When the lanthanum-silicon pair (La_{Hf}–Si_{Hf}) in monoclinic HfO2 in P21/c is calculated with hybrid DFT (HSE06) (remark: the host may rearrange around La_Hf–Si_Hf(+2); the host may rearrange around La_Hf(+1)), the binding energy Eb ((La_{Hf}–Si_{Hf})^•• from La_{Hf}^• + Si_{Hf}^•, > 0 is attractive) is 0.94 eV.